Simulation summary

Within DFT (r2SCAN), NiRu<sub>2</sub>PtAl<sub>4</sub> in R-3m, no. 166 is found to have a mean Bader basin volume (Ni) of 15.9 Å³, a mean Bader basin volume (Ru) of 22.5 Å³, a mean Bader basin volume (Pt) of 23.7 Å³ and a mean Bader basin volume (Al) of 5.0 Å³.